First-principles data

When monoclinic Mg3Te2O6Cl2 (No. 12) is calculated with r²SCAN+rVV10, the distance to the convex hull is 39 meV/atom, the cohesive energy (E_coh) is 4.32 eV/atom, the density is 3.71 g cm⁻³ and the formation energy E_f calculated with spin–orbit coupling (SOC) is -1.994 eV/atom.
When Zn2MnTa2O8 (C2/c) is calculated with r²SCAN+U, the distance to the convex hull is 8 meV/atom, the density is 7.48 g cm⁻³ and the formation energy E_f calculated with spin–orbit coupling (SOC) is -2.594 eV/atom.
When CsCu(BF4)2 (R-3) is calculated with DFT-r2SCAN, the distance to the convex hull is 55 meV/atom, the cohesive energy (E_coh) is 4.81 eV/atom and the density is 3.46 g cm⁻³.
We ran r²SCAN+rVV10 on monoclinic AlSeBr7 (No. 7) and found that its distance to the convex hull is 0.0 meV/atom, its cohesive energy (E_coh) is 2.52 eV/atom and its density is 3.67 g cm⁻³.
We ran r²SCAN+U+rVV10 on cubic Mn3TlK4Br12 (No. 229) and found that its distance to the convex hull is 85 meV/atom, its density is 3.90 g cm⁻³ and its formation energy E_f calculated with spin–orbit coupling (SOC) is -1.393 eV/atom.
When FrTmO2 (P63/mmc) is calculated with DFT-r2SCAN (remark: 4f levels left out), the distance to the convex hull is 64 meV/atom, the density is 9.50 g cm⁻³ and the formation energy E_f calculated with spin–orbit coupling (SOC) is -2.836 eV/atom.
When CrSiSe3 (R-3) is calculated with r²SCAN+rVV10, the distance to the convex hull is 0.0 meV/atom, the cohesive energy (E_coh) is 4.00 eV/atom and the density is 4.78 g cm⁻³.
When rhombohedral PrTlTe2 (No. 166) is calculated with r²SCAN+rVV10 (remark: 4f levels left out), the distance to the convex hull is 0.0 meV/atom, the density is 6.86 g cm⁻³ and the formation energy E_f calculated with spin–orbit coupling (SOC) is -1.216 eV/atom. Experiment gives it a density of 6.76 g/cm³ (α-NaFeO2 type, X-ray density).
When monoclinic MoCaO3 (No. 15) is calculated with r²SCAN+U, the distance to the convex hull is 31 meV/atom and the density is 5.02 g cm⁻³. Experimentally, MoCaO3 (perovskite type, Pnma) has a density of 5.171 g/cm³ (X-ray cell volume).
We ran DFT-r2SCAN on monoclinic Re2La5O12 (No. 12) and found that its distance to the convex hull is 41 meV/atom, its cohesive energy (E_coh) is 6.71 eV/atom, its density is 7.25 g cm⁻³ and its formation energy E_f calculated with spin–orbit coupling (SOC) is -3.084 eV/atom.
When monoclinic VY2O5 (No. 15) is calculated with r²SCAN+U, the distance to the convex hull is 68 meV/atom and the density is 4.57 g cm⁻³.
When orthorhombic VCuCs2S4 (No. 70) is calculated with r²SCAN+rVV10, the distance to the convex hull is 0.0 meV/atom, the cohesive energy (E_coh) is 4.12 eV/atom and the density is 3.69 g cm⁻³.
When β-ThCl4 is calculated with r²SCAN+rVV10, the distance to the convex hull is 14 meV/atom, the cohesive energy (E_coh) is 4.89 eV/atom, the density is 4.60 g cm⁻³ and the formation energy E_f calculated with spin–orbit coupling (SOC) is -2.574 eV/atom. Experiment gives it a cohesive energy of 4.75 eV per atom (heats of formation), a density of 4.59 g/cm³ (tetragonal) and a formation enthalpy of -1186.6 kJ/mol (298.15 K).
We ran r²SCAN+rVV10 on cubic PuCs2Cl6 (No. 225) and found that its distance to the convex hull is 25 meV/atom, its cohesive energy (E_coh) is 3.79 eV/atom, its density is 4.20 g cm⁻³ and its formation energy E_f calculated with spin–orbit coupling (SOC) is -2.364 eV/atom. Experimentally, PuCs2Cl6 (P-3m1) has a formation enthalpy of -466.9 kcal/mol (298 K, solution calorimetry).
We ran r²SCAN+U on AgMn(PO4)2 (P-1) and found that its distance to the convex hull is 72 meV/atom and its density is 3.88 g cm⁻³.
We ran r²SCAN+rVV10 on monoclinic C3H3F3N4 (No. 14) and found that its distance to the convex hull is 190 meV/atom, its cohesive energy (E_coh) is 4.61 eV/atom and its density is 1.95 g cm⁻³.